| Compound | Symmetry | Method | Remark | AuAg₂In₂–AuAg₂Sn₂ mixing energy (I4mm endmembers as reference) [meV per atom] |
|---|---|---|---|---|
| Au₂Ag₄InSn₃ | No. 38 | DFT-PBEsol | doubtful: the cell and its end members may not have kept one structure | 6.961 |